First-principles data

According to r2SCAN+rVV10, ordered W0.5Mo0.5TeSe [P3m1] has a rms displacement along one axis at 0 K (W) of 0.029 Å, a rms displacement along one axis at 0 K (Mo) of 0.033 Å, a rms displacement along one axis at 0 K (Te) of 0.033 Å and a rms displacement along one axis at 0 K (Se) of 0.037 Å. At the HSE06 level, CmH2At [R-3m] shows a theoretical band gap of 2.41 eV. According to r²SCAN, V4SiSe4S4 [F-43m] (remark: may be too low, without LO-TO splitting) has a highest phonon frequency of 438 cm-1. At the r2SCAN+rVV10 level, normal spinel MgIn2S4(100) deposited on triclinic HfZrO4(001) [baddeleyite (001)] shows a work of separation of 1.04 J/m², a shortest distance across of 1.97 Å and an interface dipole of 0.08 eV. At the r2SCAN+rVV10 level, Y8GeTe4Se3 [R-3m] shows a states at Fermi level with spin-orbit coupling of 0.40 per eV per atom. At the r2SCAN+rVV10 with HSE06 band edges level, the 2D heterostructure PbFI/ZrNBr shows an electron barrier from the lower sheet into the upper of 0.240 eV. At the vdW-DF3-opt2 level, A15 AlMo3 shows a lattice constant a of 4.943 Å. When it is measured, a = 4.95 Å (A15). At the HSE06 level, a chemically disordered alloy of (NbxSb1−x)2O5 (x = 0.25) [C2/c] shows a theoretical band gap with spin-orbit coupling of 2.99 eV. According to MACE-MPA-0 (machine-learned potential), Mg2HgSSe2 [Cmc21] has a volume of 27.1 Å³/atom. According to r²SCAN, NaCsGeF6 [Pbcm] has a quadrupole coupling size (Na) of 0.808 MHz, a highest NQR line (Na) of 0.460 MHz, a field gradient Vzz (Ge) of -1.66 ×10²¹ V/m², a field gradient's asymmetry (Ge) of 0.57, a quadrupole coupling size (Ge) of 7.85 MHz and a highest NQR line (Ge) of 1.27 MHz. At the PBEsol+D3(BJ) level, BeLiP [P4/nmm] shows a theoretical band gap of 1.03 eV. At the r2SCAN+U level, Li2CoMn3O8 [R-3m] shows a shear modulus of 68.9 GPa, a Young's modulus of 175 GPa, a Poisson ratio of 0.27, a density of 4.36 g/cm³, a hydrostatic bulk modulus of 122 GPa and a universal anisotropy index of 0.74. According to HSE06+BSE, zircon-type hafnium orthosilicate (-3% uniaxial strain along [110], other dimensions held) has a binding energy of the lowest direct exciton of 1.006 eV, an energy of the lowest bright exciton of 6.843 eV and a refractive index at 589 nm with excitons of 2.012. According to r2SCAN with HSE06 band edges, a Cu_Y center in CuYTeS [P21/c] (remark: further charges may be stable) has a unpaired electrons (charge -1) of 1 and a unpaired electrons (charge -2) of 0.00. At the r²SCAN level, GaHf3C2 [P63/mmc] shows a shear modulus of 130 GPa, a Young's modulus of 310 GPa, a Poisson ratio of 0.20, a density of 11.6 g/cm³, a hydrostatic bulk modulus of 169 GPa and a universal anisotropy index of 0.06. At the PBEsol level, HfTi2SnC4 [P3m1] (remark: doubtful) shows a static dielectric constant of 29.9. According to r2SCAN+rVV10 with HSE06 band edges, a body-centered cubic Mo(110)/orthorhombic Gd3NbO7(100) Schottky contact (remark: this method failed a lab check: a barrier's change between two metals on one substrate; 4f levels left out) has an electron barrier of 0.705 eV and a hole barrier of 3.55 eV. At the r2SCAN+U level, FeRaO2Br [Cmcm] shows an energy above hull of 198 meV/atom, a density of 5.57 g/cm³ and a formation energy with spin-orbit coupling of -2.039 eV/atom. At the MACE-MPA-0 (machine-learned potential) level, NiCo2Fe6Mn6 [Cm] shows a transverse speed of sound in a polycrystal of 2.995 km/s and an elastic Debye temperature of 447.6 K. At the r²SCAN level, CdBeSi2P4 [I-4] shows a volume of 18.9 Å³/atom. According to r²SCAN, AuNb4C2As [P-6m2] has a nearest neighbours (Nb–C) of 2.18 Å, a nearest neighbours (Nb–As) of 2.65 Å and a nearest neighbours (Nb–Au) of 2.89 Å. According to HSE06, PtMoTi2 [P4/mmm] has a volume of 15.5 Å³/atom. According to r²SCAN, Ta2Ir2Au [P4/mbm] has a states at Fermi level with spin-orbit coupling of 0.52 per eV per atom. At the r²SCAN level, Sn3MgCa4 [I4/mcm] shows a permittivity at 633 nm (ε1) of 12 and a permittivity at 633 nm (ε2) of 18. At the r²SCAN level, Zr3Al3N [Fd-3m] shows a mean Bader basin volume (Zr) of 15.5 Å³, a mean Bader basin volume (Al) of 18.9 Å³ and a mean Bader basin volume (N) of 12.2 Å³. At the r2SCAN+U level, CuK2Cl2F2 [Cmce] shows an energy above hull of 0.0 meV/atom and a density of 2.96 g/cm³. According to BEEF-vdW, the (100) surface of AuIn8 [I4/mmm] (19.6 Å film) has a density of states within about 0.2 eV of the Fermi level of 0.400 states/eV per atom. At the r2SCAN+rVV10 level, ordered In2.5Ga0.5Cl4 [F-43m] shows a nearest neighbours (Ga–Cl) of 2.18 Å and a nearest neighbours (In–Cl) of 2.92 Å. According to r2SCAN+U+rVV10, rubidium manganese bromide (RbMnBr3) [P63cm] has an elastic constant (C11) of 34.1 GPa, an elastic constant (C12) of 12.5 GPa, an elastic constant (C13) of 11.1 GPa, an elastic constant (C33) of 33.4 GPa and an elastic constant (C44) of 3.0 GPa. At the r²SCAN level, LiC10 [Cmmm] shows a volume of 8.9 Å³/atom. According to r²SCAN, InCuSr [C2/m] has a permittivity at 633 nm (ε1) of -7.1 and a permittivity at 633 nm (ε2) of 14. At the PBEsol level, ordered HgS0.2Se0.8 [I-4m2] shows a bulk modulus of 53 GPa.